According to r2SCAN+rVV10, orthorhombic CsLiPuSe3 in Cmcm, no. 63 has a calculated least direct gap of 0.55 eV.